First-principles data

Within r2SCAN with spin–orbit coupling, mobile holes (h⁺) in Nb2SbO7F (Cmmm) is found to have an absolute Seebeck coefficient S(T = 600 K) at doping level N = 1e+18 cm⁻³ of 758 uV/K, an absolute Seebeck coefficient S(T = 600 K) at doping level N = 1e+19 cm⁻³ of 560 uV/K, an absolute Seebeck coefficient S(T = 600 K) at doping level N = 1e+20 cm⁻³ of 362 uV/K and an absolute Seebeck coefficient S(T = 600 K) at doping level N = 1e+21 cm⁻³ of 169 uV/K. Within r2SCAN with spin–orbit coupling, holes in SrZn2O3 (Immm) is found to have an absolute Seebeck coefficient S(T = 600 K) at doping level N = 1e+18 cm⁻³ of 725 uV/K, an absolute Seebeck coefficient S(T = 600 K) at doping level N = 1e+19 cm⁻³ of 527 uV/K, an absolute Seebeck coefficient S(T = 600 K) at doping level N = 1e+20 cm⁻³ of 330 uV/K and an absolute Seebeck coefficient S(T = 600 K) at doping level N = 1e+21 cm⁻³ of 138 uV/K. Electron carriers in VTlO3 (Pbcm) was studied in r2SCAN with spin–orbit coupling (remark: The electrons are so heavy that they may hop rather than move in bands, which the calculation assumes), where its absolute Seebeck coefficient S(T = 600 K) at doping level N = 1e+18 cm⁻³ equals -807 uV/K, its absolute Seebeck coefficient S(T = 600 K) at doping level N = 1e+19 cm⁻³ equals -609 uV/K, its absolute Seebeck coefficient S(T = 600 K) at doping level N = 1e+20 cm⁻³ equals -411 uV/K and its absolute Seebeck coefficient S(T = 600 K) at doping level N = 1e+21 cm⁻³ equals -214 uV/K. Within HSE06 with spin–orbit coupling, holes in SiP2O7 (P63/m) is found to have an absolute Seebeck coefficient S(T = 600 K) at doping level N = 1e+18 cm⁻³ of 798 uV/K, an absolute Seebeck coefficient S(T = 600 K) at doping level N = 1e+19 cm⁻³ of 600 uV/K, an absolute Seebeck coefficient S(T = 600 K) at doping level N = 1e+20 cm⁻³ of 402 uV/K and an absolute Seebeck coefficient S(T = 600 K) at doping level N = 1e+21 cm⁻³ of 207 uV/K. Mobile holes (h⁺) in Ga3Sr3Ge2SbO14 (P321) was studied in r2SCAN with spin–orbit coupling (remark: The holes are so heavy that they may hop rather than move in bands, which the calculation assumes), where its absolute Seebeck coefficient S(T = 600 K) at doping level N = 1e+18 cm⁻³ equals 820 uV/K, its absolute Seebeck coefficient S(T = 600 K) at doping level N = 1e+19 cm⁻³ equals 622 uV/K, its absolute Seebeck coefficient S(T = 600 K) at doping level N = 1e+20 cm⁻³ equals 423 uV/K and its absolute Seebeck coefficient S(T = 600 K) at doping level N = 1e+21 cm⁻³ equals 223 uV/K. Mobile holes (h⁺) in NbO5As (P4/n) was studied in r2SCAN with spin–orbit coupling, where its absolute Seebeck coefficient S(T = 600 K) at doping level N = 1e+18 cm⁻³ equals 830 uV/K, its absolute Seebeck coefficient S(T = 600 K) at doping level N = 1e+19 cm⁻³ equals 631 uV/K, its absolute Seebeck coefficient S(T = 600 K) at doping level N = 1e+20 cm⁻³ equals 433 uV/K and its absolute Seebeck coefficient S(T = 600 K) at doping level N = 1e+21 cm⁻³ equals 236 uV/K. Mobile holes (h⁺) in FeNbSb half-Heusler was studied in HSE06 with spin–orbit coupling, where its absolute Seebeck coefficient S(T = 600 K) at doping level N = 1e+18 cm⁻³ equals 750 uV/K, its absolute Seebeck coefficient S(T = 600 K) at doping level N = 1e+19 cm⁻³ equals 552 uV/K, its absolute Seebeck coefficient S(T = 600 K) at doping level N = 1e+20 cm⁻³ equals 355 uV/K and its absolute Seebeck coefficient S(T = 600 K) at doping level N = 1e+21 cm⁻³ equals 170 uV/K. Within HSE06, holes in HoP5 (P21/m) is found to have an absolute Seebeck coefficient S(T = 600 K) at doping level N = 1e+18 cm⁻³ of 548 uV/K, an absolute Seebeck coefficient S(T = 600 K) at doping level N = 1e+19 cm⁻³ of 364 uV/K, an absolute Seebeck coefficient S(T = 600 K) at doping level N = 1e+20 cm⁻³ of 189 uV/K and an absolute Seebeck coefficient S(T = 600 K) at doping level N = 1e+21 cm⁻³ of 89 uV/K. Mobile holes (h⁺) in BaS2C2N2 (C2/c) was studied in HSE06 with spin–orbit coupling (remark: The holes are so heavy that they may hop rather than move in bands, which the calculation assumes), where its absolute Seebeck coefficient S(T = 600 K) at doping level N = 1e+18 cm⁻³ equals 808 uV/K, its absolute Seebeck coefficient S(T = 600 K) at doping level N = 1e+19 cm⁻³ equals 610 uV/K, its absolute Seebeck coefficient S(T = 600 K) at doping level N = 1e+20 cm⁻³ equals 412 uV/K and its absolute Seebeck coefficient S(T = 600 K) at doping level N = 1e+21 cm⁻³ equals 216 uV/K. Holes in InTiF5 (Immm) was studied in r2SCAN+U with spin–orbit coupling, where its absolute Seebeck coefficient S(T = 600 K) at doping level N = 1e+18 cm⁻³ equals 668 uV/K, its absolute Seebeck coefficient S(T = 600 K) at doping level N = 1e+19 cm⁻³ equals 470 uV/K, its absolute Seebeck coefficient S(T = 600 K) at doping level N = 1e+20 cm⁻³ equals 276 uV/K and its absolute Seebeck coefficient S(T = 600 K) at doping level N = 1e+21 cm⁻³ equals 104 uV/K. Mobile holes (h⁺) in BaGe2S5 (Fd-3m) was studied in HSE06 with spin–orbit coupling, where its absolute Seebeck coefficient S(T = 600 K) at doping level N = 1e+18 cm⁻³ equals 691 uV/K, its absolute Seebeck coefficient S(T = 600 K) at doping level N = 1e+19 cm⁻³ equals 493 uV/K, its absolute Seebeck coefficient S(T = 600 K) at doping level N = 1e+20 cm⁻³ equals 296 uV/K and its absolute Seebeck coefficient S(T = 600 K) at doping level N = 1e+21 cm⁻³ equals 114 uV/K. Electrons in In2S3 (Imm2) was studied in r2SCAN with spin–orbit coupling, where its absolute Seebeck coefficient S(T = 600 K) at doping level N = 1e+18 cm⁻³ equals -390 uV/K, its absolute Seebeck coefficient S(T = 600 K) at doping level N = 1e+19 cm⁻³ equals -201 uV/K and its absolute Seebeck coefficient S(T = 600 K) at doping level N = 1e+20 cm⁻³ equals -67 uV/K. Within HSE06 with spin–orbit coupling, electrons in vysotskite (PdS) (P42/m) is found to have an absolute Seebeck coefficient S(T = 600 K) at doping level N = 1e+18 cm⁻³ of -488 uV/K, an absolute Seebeck coefficient S(T = 600 K) at doping level N = 1e+19 cm⁻³ of -293 uV/K and an absolute Seebeck coefficient S(T = 600 K) at doping level N = 1e+20 cm⁻³ of -120 uV/K. Mobile holes (h⁺) in La2N2Se (C2/c) was studied in r2SCAN with spin–orbit coupling (remark: The undoped crystal's own electrons and holes change the coefficient by 10 μV/K or more up to 10¹⁹ per cm³ at 900 K, and the second set's often at heavier doping and lower temperature too. Those values hang on the gap, and on giving electrons and holes the same relaxation time. r2SCAN usually makes a gap too narrow. HSE06 gives these bands a gap of 1.28 eV), where its absolute Seebeck coefficient S(T = 600 K) at doping level N = 1e+18 cm⁻³ equals 692 uV/K, its absolute Seebeck coefficient S(T = 600 K) at doping level N = 1e+19 cm⁻³ equals 496 uV/K, its absolute Seebeck coefficient S(T = 600 K) at doping level N = 1e+20 cm⁻³ equals 300 uV/K and its absolute Seebeck coefficient S(T = 600 K) at doping level N = 1e+21 cm⁻³ equals 119 uV/K. Within r2SCAN with spin–orbit coupling, electron carriers in SnCdSbAs (I2_12_12_1) (remark: The undoped crystal's own electrons and holes change the coefficient by 10 μV/K or more up to 10¹⁸ per cm³ at 300 K, up to 10¹⁹ at 600 K and up to 10¹⁹ at 900 K, and the second set's often at heavier doping and lower temperature too. Those values hang on the gap, and on giving electrons and holes the same relaxation time. r2SCAN usually makes a gap too narrow. HSE06 gives these bands a gap of 0.01 eV) is found to have an absolute Seebeck coefficient S(T = 600 K) at doping level N = 1e+18 cm⁻³ of -83 uV/K, an absolute Seebeck coefficient S(T = 600 K) at doping level N = 1e+19 cm⁻³ of -131 uV/K and an absolute Seebeck coefficient S(T = 600 K) at doping level N = 1e+20 cm⁻³ of -95 uV/K. Within r2SCAN with spin–orbit coupling, mobile holes (h⁺) in RbBF4 (Pnma) (remark: The holes are so heavy that they may hop rather than move in bands, which the calculation assumes) is found to have an absolute Seebeck coefficient S(T = 600 K) at doping level N = 1e+18 cm⁻³ of 948 uV/K, an absolute Seebeck coefficient S(T = 600 K) at doping level N = 1e+19 cm⁻³ of 750 uV/K, an absolute Seebeck coefficient S(T = 600 K) at doping level N = 1e+20 cm⁻³ of 551 uV/K and an absolute Seebeck coefficient S(T = 600 K) at doping level N = 1e+21 cm⁻³ of 353 uV/K. Electron carriers in HgCu2SiTeS3 (Cm) was studied in r2SCAN with spin–orbit coupling (remark: The undoped crystal's own electrons and holes change the coefficient by 10 μV/K or more up to 10¹⁸ per cm³ at 600 K and up to 10¹⁹ at 900 K, and the second set's often at heavier doping and lower temperature too. Those values hang on the gap, and on giving electrons and holes the same relaxation time. r2SCAN usually makes a gap too narrow. HSE06 gives these bands a gap of 1.21 eV), where its absolute Seebeck coefficient S(T = 600 K) at doping level N = 1e+18 cm⁻³ equals -406 uV/K, its absolute Seebeck coefficient S(T = 600 K) at doping level N = 1e+19 cm⁻³ equals -265 uV/K and its absolute Seebeck coefficient S(T = 600 K) at doping level N = 1e+20 cm⁻³ equals -114 uV/K. Electron carriers in PdCoP (P4/nmm) was studied in r2SCAN with spin–orbit coupling (remark: The undoped crystal's own electrons and holes change the coefficient by 10 μV/K or more up to 10²¹ per cm³ at 300 K, up to 10²¹ at 600 K and up to 10²¹ at 900 K, and the second set's often at heavier doping and lower temperature too. Those values hang on the overlap, and on giving electrons and holes the same relaxation time. r2SCAN can close a real gap. HSE06 gives these bands no gap), where its absolute Seebeck coefficient S(T = 600 K) at doping level N = 1e+18 cm⁻³ equals -37 uV/K, its absolute Seebeck coefficient S(T = 600 K) at doping level N = 1e+19 cm⁻³ equals -38 uV/K, its absolute Seebeck coefficient S(T = 600 K) at doping level N = 1e+20 cm⁻³ equals -39 uV/K and its absolute Seebeck coefficient S(T = 600 K) at doping level N = 1e+21 cm⁻³ equals -47 uV/K. Within r2SCAN with spin–orbit coupling, electron carriers in 3R-MoSe2 (remark: The undoped crystal's own electrons and holes change the coefficient by 10 μV/K or more up to 10¹⁸ per cm³ at 900 K, and the second set's often at heavier doping and lower temperature too. Those values hang on the gap, and on giving electrons and holes the same relaxation time. r2SCAN usually makes a gap too narrow. HSE06 gives these bands a gap of 1.37 eV) is found to have an absolute Seebeck coefficient S(T = 600 K) at doping level N = 1e+18 cm⁻³ of -716 uV/K, an absolute Seebeck coefficient S(T = 600 K) at doping level N = 1e+19 cm⁻³ of -518 uV/K, an absolute Seebeck coefficient S(T = 600 K) at doping level N = 1e+20 cm⁻³ of -324 uV/K and an absolute Seebeck coefficient S(T = 600 K) at doping level N = 1e+21 cm⁻³ of -152 uV/K. Within r2SCAN with spin–orbit coupling, mobile holes (h⁺) in AlAg2BSe4 (I-4) is found to have an absolute Seebeck coefficient S(T = 600 K) at doping level N = 1e+18 cm⁻³ of 743 uV/K, an absolute Seebeck coefficient S(T = 600 K) at doping level N = 1e+19 cm⁻³ of 545 uV/K, an absolute Seebeck coefficient S(T = 600 K) at doping level N = 1e+20 cm⁻³ of 349 uV/K and an absolute Seebeck coefficient S(T = 600 K) at doping level N = 1e+21 cm⁻³ of 166 uV/K. Electron carriers in NbTaCaO6 (P-31c) was studied in HSE06 with spin–orbit coupling, where its absolute Seebeck coefficient S(T = 600 K) at doping level N = 1e+18 cm⁻³ equals -823 uV/K, its absolute Seebeck coefficient S(T = 600 K) at doping level N = 1e+19 cm⁻³ equals -625 uV/K, its absolute Seebeck coefficient S(T = 600 K) at doping level N = 1e+20 cm⁻³ equals -428 uV/K and its absolute Seebeck coefficient S(T = 600 K) at doping level N = 1e+21 cm⁻³ equals -237 uV/K. Electron carriers in Fe2P-type Pt2Ge was studied in r2SCAN with spin–orbit coupling (remark: The undoped crystal's own electrons and holes change the coefficient by 10 μV/K or more up to 10²¹ per cm³ at 300 K, up to 10²¹ at 600 K and up to 10²¹ at 900 K, and the second set's often at heavier doping and lower temperature too. Those values, of which some even have their sign reversed, hang on the overlap, and on giving electrons and holes the same relaxation time. HSE06 gives these bands no gap), where its absolute Seebeck coefficient S(T = 600 K) at doping level N = 1e+18 cm⁻³ equals 6 uV/K, its absolute Seebeck coefficient S(T = 600 K) at doping level N = 1e+19 cm⁻³ equals 6 uV/K, its absolute Seebeck coefficient S(T = 600 K) at doping level N = 1e+20 cm⁻³ equals 6 uV/K and its absolute Seebeck coefficient S(T = 600 K) at doping level N = 1e+21 cm⁻³ equals 6 uV/K. Within r2SCAN with spin–orbit coupling, electron carriers in BeNaB3O6 (Pna2_1) is found to have an absolute Seebeck coefficient S(T = 600 K) at doping level N = 1e+18 cm⁻³ of -519 uV/K, an absolute Seebeck coefficient S(T = 600 K) at doping level N = 1e+19 cm⁻³ of -323 uV/K and an absolute Seebeck coefficient S(T = 600 K) at doping level N = 1e+20 cm⁻³ of -144 uV/K. Electron carriers in stannite-type SnCdCu2Te4 was studied in r2SCAN with spin–orbit coupling (remark: The undoped crystal's own electrons and holes change the coefficient by 10 μV/K or more up to 10¹⁹ per cm³ at 300 K, up to 10¹⁹ at 600 K and up to 10²⁰ at 900 K, and the second set's often at heavier doping and lower temperature too. Those values hang on the gap, and on giving electrons and holes the same relaxation time. r2SCAN usually makes a gap too narrow. HSE06 gives these bands a gap of 0.51 eV), where its absolute Seebeck coefficient S(T = 600 K) at doping level N = 1e+18 cm⁻³ equals -67 uV/K, its absolute Seebeck coefficient S(T = 600 K) at doping level N = 1e+19 cm⁻³ equals -112 uV/K, its absolute Seebeck coefficient S(T = 600 K) at doping level N = 1e+20 cm⁻³ equals -104 uV/K and its absolute Seebeck coefficient S(T = 600 K) at doping level N = 1e+21 cm⁻³ equals -42 uV/K. Electron carriers in WAlYO6 (P-31c) was studied in HSE06 with spin–orbit coupling, where its absolute Seebeck coefficient S(T = 600 K) at doping level N = 1e+18 cm⁻³ equals -644 uV/K, its absolute Seebeck coefficient S(T = 600 K) at doping level N = 1e+19 cm⁻³ equals -446 uV/K, its absolute Seebeck coefficient S(T = 600 K) at doping level N = 1e+20 cm⁻³ equals -258 uV/K and its absolute Seebeck coefficient S(T = 600 K) at doping level N = 1e+21 cm⁻³ equals -116 uV/K. Electron carriers in In5CuSe4S4 (P-42m) was studied in r2SCAN with spin–orbit coupling (remark: The undoped crystal's own electrons and holes change the coefficient by 10 μV/K or more up to 10¹⁸ per cm³ at 900 K, and the second set's often at heavier doping and lower temperature too. Those values hang on the gap, and on giving electrons and holes the same relaxation time. r2SCAN usually makes a gap too narrow. HSE06 gives these bands a gap of 1.34 eV), where its absolute Seebeck coefficient S(T = 600 K) at doping level N = 1e+18 cm⁻³ equals -342 uV/K, its absolute Seebeck coefficient S(T = 600 K) at doping level N = 1e+19 cm⁻³ equals -167 uV/K and its absolute Seebeck coefficient S(T = 600 K) at doping level N = 1e+20 cm⁻³ equals -57 uV/K. Within HSE06 with spin–orbit coupling, electron carriers in Re2Th2Si2C (C2/m) is found to have an absolute Seebeck coefficient S(T = 600 K) at doping level N = 1e+18 cm⁻³ of -17 uV/K, an absolute Seebeck coefficient S(T = 600 K) at doping level N = 1e+19 cm⁻³ of -18 uV/K, an absolute Seebeck coefficient S(T = 600 K) at doping level N = 1e+20 cm⁻³ of -23 uV/K and an absolute Seebeck coefficient S(T = 600 K) at doping level N = 1e+21 cm⁻³ of -45 uV/K. Within r2SCAN with spin–orbit coupling, electron carriers in Ti3PbO7 (P2_1/m) is found to have an absolute Seebeck coefficient S(T = 600 K) at doping level N = 1e+18 cm⁻³ of -758 uV/K, an absolute Seebeck coefficient S(T = 600 K) at doping level N = 1e+19 cm⁻³ of -560 uV/K, an absolute Seebeck coefficient S(T = 600 K) at doping level N = 1e+20 cm⁻³ of -362 uV/K and an absolute Seebeck coefficient S(T = 600 K) at doping level N = 1e+21 cm⁻³ of -165 uV/K. Electron carriers in Al2Se2S (Imm2) was studied in HSE06 with spin–orbit coupling, where its absolute Seebeck coefficient S(T = 600 K) at doping level N = 1e+18 cm⁻³ equals -525 uV/K, its absolute Seebeck coefficient S(T = 600 K) at doping level N = 1e+19 cm⁻³ equals -333 uV/K, its absolute Seebeck coefficient S(T = 600 K) at doping level N = 1e+20 cm⁻³ equals -171 uV/K and its absolute Seebeck coefficient S(T = 600 K) at doping level N = 1e+21 cm⁻³ equals -61 uV/K. Within HSE06 with spin–orbit coupling, electron carriers in SnAg2BaS4 (I222) is found to have an absolute Seebeck coefficient S(T = 600 K) at doping level N = 1e+18 cm⁻³ of -438 uV/K, an absolute Seebeck coefficient S(T = 600 K) at doping level N = 1e+19 cm⁻³ of -245 uV/K and an absolute Seebeck coefficient S(T = 600 K) at doping level N = 1e+20 cm⁻³ of -89 uV/K. Electron carriers in HfCu4S4 (I-42m) was studied in r2SCAN with spin–orbit coupling, where its absolute Seebeck coefficient S(T = 600 K) at doping level N = 1e+18 cm⁻³ equals -605 uV/K, its absolute Seebeck coefficient S(T = 600 K) at doping level N = 1e+19 cm⁻³ equals -408 uV/K, its absolute Seebeck coefficient S(T = 600 K) at doping level N = 1e+20 cm⁻³ equals -220 uV/K and its absolute Seebeck coefficient S(T = 600 K) at doping level N = 1e+21 cm⁻³ equals -85 uV/K. Electron carriers in SnTiSr2O6 (C2/m) was studied in HSE06 with spin–orbit coupling, where its absolute Seebeck coefficient S(T = 600 K) at doping level N = 1e+18 cm⁻³ equals -583 uV/K, its absolute Seebeck coefficient S(T = 600 K) at doping level N = 1e+19 cm⁻³ equals -388 uV/K, its absolute Seebeck coefficient S(T = 600 K) at doping level N = 1e+20 cm⁻³ equals -221 uV/K and its absolute Seebeck coefficient S(T = 600 K) at doping level N = 1e+21 cm⁻³ equals -155 uV/K.